{"formula": "olivine-type cadmium orthogermanate(301) surface", "sg": "Pnma, #62", "xc": "r2SCAN meta-GGA", "surface energy [J m⁻²]": 0.87}
{"formula": "PbCdSn2Te4", "sg": "P2/m, #10", "case": "-2.4% uniaxial strain along [001], other dimensions held", "xc": "HSE06 hybrid DFT", "calculated Eg [eV]": 0.00}
{"formula": "NaLiCdBr4", "sg": "Imma, #74", "xc": "r2SCAN+rVV10 shifted to the HSE06 gap", "threshold energy for direct absorption of 1 per micrometer [eV]": 4.31, "calculated absorption onset relative to the band gap [eV]": 0.20, "threshold energy for direct absorption of 10 per micrometer [eV]": 5.29, "α_dir(589 nm) [per μm]": 0.00, "η_max of an ideal 0.5 μm thick solar cell (direct transitions only) [%]": 0.0}
{"formula": "Ag6PdF12", "sg": "R-3, #148", "xc": "r2SCAN meta-GGA", "volume dependence of the magnetic moment, ∂ln m/∂ln V": -0.39, "B [GPa]": 65.6}